{"compound": "HgZn2SeTe2", "space_group": "Imm2", "method": "Stillinger-Weber (force field)", "unit cell volume (Z = 2) [Å³]": 337.8}
{"compound": "orthorhombic Pd4GeSb", "space_group": "Pnma", "method": "DFT (r2SCAN)", "unit cell volume (Z = 4) [Å³]": 391.9}
{"compound": "Be2AsP3", "space_group": "Imm2", "method": "DFT (r2SCAN)", "unit cell volume [Å³]": 197.3, "number of formula units Z": 2, "volume per atom [Å³]": 16.44}
{"compound": "cubic InAlO3", "space_group": "Pm-3m", "method": "SevenNet-0 (machine-learned potential)", "unit cell volume [Å³]": 51.25, "number of atoms in the cell": 5, "volume per atom [Å³]": 10.25}
{"compound": "monoclinic Ba4Sn3Ge9", "space_group": "Cm", "method": "DFT (PBEsol)", "unit cell volume [Å³]": 806.0, "number of atoms in the cell": 32}
{"compound": "cubic MgRh2In", "space_group": "Fm-3m", "method": "N12", "unit cell volume [Å³]": 247.5, "number of atoms in the cell": 16}
{"compound": "GaAlB2N4", "space_group": "Imm2", "method": "rev-vdW-DF2", "unit cell volume [Å³]": 187.4, "number of formula units Z": 2}
{"compound": "orthorhombic Cs2LiVS4", "space_group": "Fddd", "method": "DFT (LDA)", "unit cell volume [Å³]": 1767, "number of formula units Z": 8, "volume per atom [Å³]": 27.60}
{"compound": "orthorhombic Ce2Co2Si5Ge", "space_group": "Amm2", "method": "SevenNet-l3i5 (machine-learned potential)", "unit cell volume [Å³]": 327.2, "number of formula units Z": 2}
{"compound": "orthorhombic NaNiSbO4", "space_group": "Imma", "method": "DFT (r2SCAN)", "unit cell volume (Z = 4) [Å³]": 343.8, "volume per atom [Å³]": 12.28}
{"compound": "tetragonal HfZr2Cu", "space_group": "P4/mmm", "method": "BEEF-vdW", "unit cell volume [Å³]": 81.16, "number of formula units Z": 1}
{"compound": "monoclinic TiZr2SiO8", "space_group": "C2/m", "method": "DFT (PBE)", "unit cell volume (24 atoms) [Å³]": 268.2, "volume per atom [Å³]": 11.18}
{"compound": "tetragonal CuNb2Sb3", "space_group": "P-4m2", "method": "PET-OMat-S (machine-learned potential)", "unit cell volume [Å³]": 120.9, "number of formula units Z": 1}
{"compound": "tetragonal TiTa7", "space_group": "P4/mmm", "method": "EAM (force field)", "unit cell volume (Z = 1) [Å³]": 143.7, "volume per atom [Å³]": 17.96}
{"compound": "cubic Li4Au3I13", "space_group": "P23", "method": "DFT (PBE)", "unit cell volume (20 atoms) [Å³]": 1402}
{"compound": "TiRh4Al5", "space_group": "P4/mmm", "method": "MS-B86bl", "unit cell volume (10 atoms) [Å³]": 139.3}
{"compound": "fcc Ir", "method": "DFT (PBEsol)", "unit cell volume [Å³]": 56.32, "number of atoms in the cell": 4}
{"compound": "tetragonal NaThH4", "space_group": "P4/mmm", "method": "DFT (r2SCAN)", "unit cell volume [Å³]": 80.40, "number of atoms in the cell": 6}
{"compound": "hexagonal Ta2Si", "space_group": "P6_3/mmc", "method": "DFT (r2SCAN)", "unit cell volume [Å³]": 96.68, "number of formula units Z": 2, "volume per atom [Å³]": 16.11}
{"compound": "vacancy-ordered double perovskite Cs2TiCl6", "method": "DFT (r2SCAN)", "unit cell volume (Z = 4) [Å³]": 1097}
{"compound": "Cu3Pt", "space_group": "Pmm2", "method": "EAM (force field)", "remark": "doubtful: it relaxed to a cell whose proportions differ from the given one's by over 8%", "unit cell volume (Z = 1) [Å³]": 47.29}
{"compound": "orthorhombic WIr8Tl", "space_group": "Cmmm", "method": "DFT (r2SCAN)", "unit cell volume (40 atoms) [Å³]": 657.6, "volume per atom [Å³]": 16.44}
{"compound": "CO2-III", "space_group": "Cmce", "method": "PBEsol+D3", "unit cell volume [Å³]": 160.6, "number of formula units Z": 4}
{"compound": "SnGe", "space_group": "I-4m2", "method": "DFT (r2SCAN)", "unit cell volume (4 atoms) [Å³]": 92.14}
{"compound": "monoclinic TaNb5Sb6", "space_group": "Cm", "method": "SevenNet-0 (machine-learned potential)", "remark": "doubtful: it relaxed to a cell whose proportions differ from the given one's by over 8%", "unit cell volume (24 atoms) [Å³]": 521.1}
{"compound": "trigonal CaMg2Bi2", "space_group": "P-3m1", "method": "PET-OMAD-S+D3(BJ) (machine-learned potential)", "unit cell volume (Z = 1) [Å³]": 139.5}
{"compound": "hexagonal Ga2NP", "space_group": "P-6m2", "method": "rev-vdW-DF2", "unit cell volume [Å³]": 81.08, "number of atoms in the cell": 4, "volume per atom [Å³]": 20.27}
{"compound": "ZnFeVO4", "space_group": "C2/m", "method": "r²SCAN+U", "unit cell volume [Å³]": 299.0, "number of atoms in the cell": 28, "volume per atom [Å³]": 10.68}
{"compound": "orthorhombic VBr4F", "space_group": "Fmm2", "method": "r²SCAN+D4", "unit cell volume (Z = 12) [Å³]": 2271}
{"compound": "tetragonal Cu5Zn4Ga", "space_group": "P4/mmm", "method": "DFT (PBEsol)", "unit cell volume (10 atoms) [Å³]": 124.5}
{"compound": "rhombohedral Li4Sn3Se5", "space_group": "R-3m", "method": "HSEsol", "unit cell volume (hexagonal axes, 36 atoms) [Å³]": 796.0, "volume per atom [Å³]": 22.11}
{"compound": "tetragonal CaSrTi2O6", "space_group": "P4mm", "method": "DFT (r2SCAN)", "unit cell volume (10 atoms) [Å³]": 117.6}